Computed values

[r2SCAN+rVV10] P42/mnm MgF2(100) on Fm-3m RaF2(110): work of separation = 0.67 J/m², shortest distance across = 1.90 Å, interface dipole = 0.98 eV
[r2SCAN+rVV10] Dy(10-10) with an InBi(001) overlayer: work of separation = 1.96 J/m², shortest distance across = 2.93 Å, contact potential = 1.04 eV
[r2SCAN+rVV10] Hf(10-11) with a Sn(100) overlayer: work of separation = 3.09 J/m², shortest distance across = 2.98 Å, contact potential = 0.15 eV
[r2SCAN+rVV10] rhombohedral InSe(0001) with a RuGa2(001) overlayer: work of separation = 0.62 J/m², shortest distance across = 2.57 Å, interface dipole = -0.17 eV
[r2SCAN+rVV10] F-43m BAs(111)A on P42/mnm TiO2(110), fit 2: work of separation = 1.65 J/m², shortest distance across = 1.38 Å, interface dipole = -0.575 eV
[r2SCAN+rVV10] InGaP2(100) [zincblende (110)] with a Mg3NF3(100) overlayer: work of separation = 0.50 J/m², shortest distance across = 2.35 Å, interface dipole = -0.86 eV
[r2SCAN+rVV10] ZnPtF6(01-12) with a CaNb2O6(010) overlayer: work of separation = 0.94 J/m², shortest distance across = 1.95 Å, interface dipole = -1.33 eV
[r2SCAN+rVV10] Sr2PdO3(001) with a TiH2(101) overlayer (remark: this method failed a lab check: work of separation): work of separation = 1.12 J/m²
[r2SCAN+rVV10] rhombohedral Al2O3(01-12) with a Na2PtO2(011) overlayer: work of separation = 0.764 J/m², shortest distance across = 1.87 Å, interface dipole = -2.18 eV
[r2SCAN+rVV10] Sb2TeSe2(0001) with a Nb2O5(100) overlayer: work of separation = 0.31 J/m², shortest distance across = 3.07 Å
[r2SCAN+rVV10] Pbca ZnAs(010) on R-3m Ba3V2O8(01-12): work of separation = 0.76 J/m², shortest distance across = 1.93 Å, interface dipole = 0.85 eV
[r2SCAN+rVV10] zinc-blende BN(100) with a Zr3GeO8(001) overlayer: work of separation = 4.59 J/m², shortest distance across = 1.56 Å, interface dipole = -3.52 eV